Calculated properties

According to DFT (r2SCAN), Ga1 O5 Sr1 Ta1 [C2/c] (temperature: 600 K) has a lattice thermal conductivity κ_L of 2.3 W m⁻¹ K⁻¹, a lattice contribution to thermal conductivity in the isotopically pure limit of 2.3 W m⁻¹ K⁻¹, a lattice thermal conductivity κ_L for 100 nm grains of 2.0 W m⁻¹ K⁻¹, a thermal diffusivity due to phonons of 0.83 mm²/s, a C_V of 2.81 MJ/(m³ K) and a specific-heat-weighted anharmonic phonon linewidth in percent of frequency of 5.6.

At the DFT (r2SCAN) level, Au1 O2 Sr1 [C2/m] (temperature: 300 K) shows a lattice thermal conductivity κ_L of 6.2 W m⁻¹ K⁻¹, a lattice contribution to thermal conductivity in the isotopically pure limit of 6.2 W m⁻¹ K⁻¹, a lattice thermal conductivity κ_L for 100 nm grains of 4.2 W m⁻¹ K⁻¹, a thermal diffusivity due to phonons of 2.8 mm²/s, a C_V of 2.22 MJ/(m³ K) and a specific-heat-weighted anharmonic phonon linewidth in percent of frequency of 2.3.

At the r2SCAN+rVV10 level, Cs2 Ni1 P2 S6 [P21/c] (temperature: 300 K) shows a lattice thermal conductivity κ_L of 1.0 W m⁻¹ K⁻¹, a lattice contribution to thermal conductivity in the isotopically pure limit of 1.0 W m⁻¹ K⁻¹, a lattice thermal conductivity κ_L for 100 nm grains of 0.85 W m⁻¹ K⁻¹, a thermal diffusivity due to phonons of 0.74 mm²/s, a C_V of 1.40 MJ/(m³ K) and a specific-heat-weighted anharmonic phonon linewidth in percent of frequency of 4.1.

At the DFT (r2SCAN) level, O1 S2 Sm2 [P21/c] (temperature: 600 K) shows a phononic part of the thermal conductivity for heat flow along the crystallographic a axis of 1.7 W m⁻¹ K⁻¹, a κ_L along b of 2.1 W m⁻¹ K⁻¹ and a lattice part of the thermal conductivity along c of 1.8 W m⁻¹ K⁻¹.

According to DFT (r2SCAN), Gd2 Hf2 O5 S2 [I4/mmm] (temperature: 600 K) has a phononic part of the thermal conductivity for heat flow along the crystallographic a axis of 4.1 W m⁻¹ K⁻¹, a κ_L along b of 4.1 W m⁻¹ K⁻¹ and a lattice part of the thermal conductivity along c of 2.0 W m⁻¹ K⁻¹.

According to DFT (r2SCAN), Al1 N1 Ti2 [P63/mmc] (temperature: 600 K) (remark: metallic, and in good metals electrons carry most of the heat; by r2SCAN, their part is 41 W/(m K) at 300 K; the lattice part leaves out scattering by electrons, so may be too high) has a lattice thermal conductivity κ_L of 17 W m⁻¹ K⁻¹, a lattice contribution to thermal conductivity in the isotopically pure limit of 17 W m⁻¹ K⁻¹, a lattice thermal conductivity κ_L for 100 nm grains of 13 W m⁻¹ K⁻¹, a thermal diffusivity due to phonons of 5.7 mm²/s, a C_V of 2.97 MJ/(m³ K) and a specific-heat-weighted anharmonic phonon linewidth in percent of frequency of 0.97.

At the r2SCAN+rVV10 level, Ca6 S1 Se5 [C2/m] (temperature: 600 K) shows a phononic part of the thermal conductivity for heat flow along the crystallographic a axis of 5.0 W m⁻¹ K⁻¹, a κ_L along b of 4.8 W m⁻¹ K⁻¹ and a lattice part of the thermal conductivity along c of 5.0 W m⁻¹ K⁻¹.

According to DFT (r2SCAN), In8 O8 Pt1 [Fm-3m] (temperature: 300 K) has a lattice thermal conductivity κ_L of 12 W m⁻¹ K⁻¹, a lattice contribution to thermal conductivity in the isotopically pure limit of 12 W m⁻¹ K⁻¹, a lattice thermal conductivity κ_L for 100 nm grains of 5.3 W m⁻¹ K⁻¹, a thermal diffusivity due to phonons of 5.4 mm²/s, a C_V of 2.20 MJ/(m³ K) and a specific-heat-weighted anharmonic phonon linewidth in percent of frequency of 1.8.

According to r2SCAN+rVV10, epsilon-InSe [P-6m2] (temperature: 600 K) has a phononic part of the thermal conductivity for heat flow along the crystallographic a axis of 4.8 W m⁻¹ K⁻¹, a κ_L along b of 4.8 W m⁻¹ K⁻¹ and a lattice part of the thermal conductivity along c of 0.68 W m⁻¹ K⁻¹.

According to DFT (r2SCAN), Ba3 Si2 Sr1 [Pmc21] (temperature: 600 K) has a lattice thermal conductivity κ_L of 0.52 W m⁻¹ K⁻¹, a lattice contribution to thermal conductivity in the isotopically pure limit of 0.52 W m⁻¹ K⁻¹, a lattice thermal conductivity κ_L for 100 nm grains of 0.46 W m⁻¹ K⁻¹, a thermal diffusivity due to phonons of 0.47 mm²/s, a C_V of 1.10 MJ/(m³ K) and a specific-heat-weighted anharmonic phonon linewidth in percent of frequency of 7.1.

At the r2SCAN+rVV10 level, Al2 Se4 Sr1 [Cccm] (temperature: 300 K) shows a lattice thermal conductivity κ_L of 2.7 W m⁻¹ K⁻¹, a lattice contribution to thermal conductivity in the isotopically pure limit of 2.7 W m⁻¹ K⁻¹, a lattice thermal conductivity κ_L for 100 nm grains of 1.9 W m⁻¹ K⁻¹, a thermal diffusivity due to phonons of 1.9 mm²/s, a C_V of 1.43 MJ/(m³ K) and a specific-heat-weighted anharmonic phonon linewidth in percent of frequency of 1.3.

According to DFT (r2SCAN), CmCl3 [P63/m] (temperature: 300 K) has a phononic part of the thermal conductivity for heat flow along the crystallographic a axis of 1.6 W m⁻¹ K⁻¹, a κ_L along b of 1.6 W m⁻¹ K⁻¹ and a lattice part of the thermal conductivity along c of 2.8 W m⁻¹ K⁻¹.